Q: What does DFT (r2SCAN) give for YOsSi (#129)?
A: The volume of the conventional unit cell (Z = 2) is 116.3 Å³.

Q: What does DFT (PBEsol) give for PbFe2HfO6 (#155)?
A: The unit cell volume (hexagonal axes, 30 atoms) is 322.7 Å³ and the volume per atom is 10.76 Å³.

Q: What does DFT (r2SCAN) give for Mn2Fe3Ga3 (#65)?
A: The cell volume V (16 atoms) is 205.9 Å³.

Task: estimate the DFT (r2SCAN) result for TiO2 (#62).
Answer: unit cell volume 280.6 Å³ and number of atoms in the cell 24

Q: What does PET-MAD-S 1.6 (machine-learned potential) give for Sr6GeN2S (P4/mmm)?
A: The volume of the conventional unit cell (Z = 1) is 264.5 Å³.

Task: estimate the r²SCAN-L result for RhAg3Pd2 (#123).
Answer: cell volume V (6 atoms) 97.19 Å³ and volume per atom 16.20 Å³

Task: estimate the TPSS result for CaMg2AsP (#65).
Answer: unit cell volume (Z = 4) 449.5 Å³

Q: What does r²SCAN+rVV10 give for Ag5GeTe6 (#12)?
A: The cell volume is 587.0 Å³ and the number of formula units Z is 2.

Q: What does vdW-DF2 give for Au2Cu3AgIn2 (C222)?
A: The unit cell volume (16 atoms) is 304.4 Å³ and the volume per atom is 19.02 Å³.

Task: estimate the MS-B86bl result for Mn5Ni (P-62m).
Answer: volume of the unit cell (6 atoms) 61.82 Å³

Task: estimate the DFT (r2SCAN) result for ZrSi3CGe3 (#156).
Answer: volume of the unit cell (8 atoms) 158.6 Å³

Q: What does r²SCAN+rVV10 give for PbAg2C2O6 (P-3)?
A: The cell volume (Z = 1) is 154.5 Å³.

Task: estimate the r²SCAN+D3(BJ) result for LiBiOSe (#129).
Answer: cell volume V 139.2 Å³ and number of atoms in the cell 8

Task: estimate the DFT (PBEsol) result for K2BiOF5 (I4mm).
Answer: unit cell volume (18 atoms) 340.7 Å³ and volume per atom 18.93 Å³

Q: What does r²SCAN+D3(BJ) give for Te4O9 (R-3)?
A: The cell volume V (hexagonal axes, Z = 6) is 1098 Å³ and the volume per atom is 14.07 Å³.

Task: estimate the DFT (PBEsol) result for Sr2STe (R-3m).
Answer: unit cell volume (hexagonal axes) 372.2 Å³ and number of atoms in the cell 12

Task: estimate the hybrid DFT (HSE06) result for Mg2GaAlIn2O8 (Cm).
Answer: cell volume V 313.9 Å³ and number of atoms in the cell 28

Task: estimate the DFT (r2SCAN) result for NaMoF4 (#15).
Answer: volume of the conventional unit cell 316.1 Å³ and number of atoms in the cell 24

Q: What does DFT (PBEsol) give for ZnO (#160)?
A: The unit cell volume (hexagonal axes, Z = 9) is 213.4 Å³.

Task: estimate the DFT (r2SCAN) result for PrAgAl (#44).
Answer: unit cell volume 281.6 Å³, number of formula units Z 4 and volume per atom 23.47 Å³

Task: estimate the DFT (LDA) result for GeGaSbSe (P3m1) (remark: doubtful: it relaxed to a cell whose proportions differ from the given one's by over 8%).
Answer: unit cell volume 102.7 Å³ and number of atoms in the cell 4

Q: What does DFT (PBEsol) give for ZrTiPd2Si2 (#160)?
A: The conventional cell volume (hexagonal axes) is 312.4 Å³ and the number of formula units Z is 3.

Q: What does r²SCAN+rVV10 give for NbMoO5(ClO2) (P1)?
A: The conventional cell volume is 144.8 Å³ and the number of atoms in the cell is 10.

Task: estimate the r²SCAN+rVV10 result for Cd(OH)2·4H2O (P1).
Answer: cell volume V (17 atoms) 137.7 Å³